Computed values

Task: estimate the r2SCAN result for Ca2LaYS4 (P2/m).
Answer: nearest-neighbour bond length d(Ca–S) 2.79 Å, nearest-neighbour bond length d(Y–S) 2.82 Å and nearest-neighbour bond length d(La–S) 2.90 Å

Q: What does HSE06 give for Ni8As2P (C2/m)?
A: The density of electronic states g(E) within roughly 0.4 eV on either side of the Fermi level is 0.293 states/eV per atom.

Q: What does HSE06 give for Cs2GeS4 (C2/m)?
A: The ε_inf is 3.58, the refractive index (RI) is 1.89, the birefringence is 0.163, the electronic zero-frequency reflectivity R(0) is 0.095 and the electronic polarizability volume is 24.5 Å³ per formula unit.

Q: What does GLLB-SC give for HfZrH4S4 (C2/m) (remark: doubtful)?
A: The hole effective mass (harmonic mean over directions) is 0.468 mₑ.

Task: estimate the OFR2 result for Mo3W5 (C2).
Answer: computed energy gap 0.00 eV

Q: What does HSE06 give for Mn3Fe4V6O24(01-1) (P-1) (O termination above a half-occupied layer of Mn2O2 and VO2, from the bulk band edges)?
A: The surface IP is 7.18 eV.

Q: What does r2SCAN+U shifted to the HSE06 gap give for RaMnO3 (P63/mmc)?
A: The static refractive index n(0) is 2.16, the ε_inf is 4.65, the refractive index at 589 nm is 2.23, the Δn (long-wavelength limit) is 0.226, the birefringence at a wavelength of 589 nm is 0.268 and the Abbe value is 20.

Task: estimate the HSE06+SOC result for electrons in Mg6PdO8 (Fm-3m).
Answer: thermoelectric power (TEP) at 300 K with doping of 1e+18 per cubic centimetre -561 uV/K, thermoelectric power (TEP) at 300 K with doping of 1e+19 per cubic centimetre -364 uV/K, thermoelectric power (TEP) at 300 K with doping of 1e+20 per cubic centimetre -178 uV/K and thermoelectric power (TEP) at 300 K with doping of 1e+21 per cubic centimetre -52 uV/K

Task: estimate the r2SCAN result for FeZn (P4/mmm).
Answer: K0 139 GPa

Task: estimate the r2SCAN result for BaHfAl (Cmcm).
Answer: theoretical density 5.39 g cm⁻³, energy above the convex hull of competing phases 35 meV per atom, E_coh 4.28 eV/atom and DOS(EF) 0.52 per eV per atom

Q: What does r2SCAN with HSE06 band edges give for the HfN–H-terminated diamond (001) interface (remark: this method failed its lab check)?
A: The ΦBn is 2.99 eV and the ΦBp is 2.30 eV.

Q: What does r2SCAN+rVV10 give for AuPS2 (Pm)?
A: The highest phonon frequency ω_max is 618 cm-1, the frequency of the highest longitudinal optical (LO) mode at the Γ point is 613 cm-1, the DOS-weighted average phonon frequency ωav is 241 cm-1, the Debye temperature from the mean lattice vibrational frequency is 463 K, the width of the largest phonon bandgap is 7 cm-1 and the zero-point energy is 44.8 meV per atom.